Calculated properties

Formula	Space group	Case	Method	Remark	Static dielectric constant
NiO6Pr2Zr	P21/c	-	r2SCAN+U and HSE06	-	20.5
Mg2SiSe4	Pnma	-	DFT (r2SCAN)	-	10.1
GaCrWO6	P42nm	-	r2SCAN+U and HSE06	-	21.2
STe4Zn5	Imm2	-	DFT (PBEsol)	doubtful	11.5
F6MgPd	P-31c	-	DFT (r2SCAN)	-	5.1
Al8P5Sb3	Amm2	-	DFT (PBEsol)	doubtful	12.0
FPSrZn	P4/nmm	-	DFT (r2SCAN)	-	15.1
TaNO	C2/m	-2.4% biaxial strain in the (100) plane	DFT (PBEsol)	-	32.3
BrClF2Pb2	P4mm	-	DFT (PBEsol)	-	40.8
Sc4SeS5	C2/m	-	DFT (r2SCAN)	-	19.0
AlN7O2Si5Sr	P1	-	DFT (r2SCAN)	-	12.0
CoKO2	I-42d	-	r2SCAN+U and HSE06	-	23.5